Computed values

* TaRhNiO6 (P4_2nm, no. 102): r2SCAN+U and HSE06 largest shear thickness coupling k2 1.7 %, largest clamped film e31f 1.54 C/m², largest harvesting figure 6.4 GPa
* Ca(OH)Cl (calcium hydroxychloride) (P6_3mc, no. 186), (10-10) facet, half a plane of O2H2 termination above CaCl: r2SCAN meta-GGA theoretical gap at face 5.34 eV
* Heusler MnCo2Si: r2SCAN meta-GGA spin polarisation of the current, negative for the minority spin 100 %, lowest plasma frequency of any direction 4.86 eV, highest plasma frequency of any direction 4.86 eV, resistivity times mean free path 12.7 10⁻¹⁶ Ω m², resistivity times mean free path, along the best axis 12.7 10⁻¹⁶ Ω m², resistivity times mean free path, along the worst axis 12.7 10⁻¹⁶ Ω m²
* Cs2KInBi2 (Ibam): r2SCAN shifted to the HSE06 gap + SOC theoretical onset above band gap 0.20 eV, onset of direct absorption at 10 per μm 1.33 eV, direct absorption at 589 nm 23 per μm, efficiency of an ideal solar cell 0.5 μm thick by direct absorption 9.4 %
* interface between Nb3In and ZrO2: r2SCAN with HSE06 band edges (remark: a learned potential made the glass; doubtful) hole barrier 3.918 eV
* SnCrAlO6 (P4_2nm, no. 102): r2SCAN+U mean phonon frequency (Al) 375 cm-1, mean phonon frequency (Cr) 322 cm-1, mean phonon frequency (Sn) 200 cm-1, mean phonon frequency (O) 474 cm-1
* Ag3In2Sn (Cmcm): r2SCAN meta-GGA states at the Fermi level 0.37 per eV per atom
* Ir on an In2AsP(110) substrate: r2SCAN with HSE06 band edges (remark: this method failed a lab check: a barrier's change between two contacts on one III–V crystal; this method failed a lab check: a barrier's change between two nitrides or other such compounds on Si or Ge) electron barrier -0.27 eV, hole barrier 1.02 eV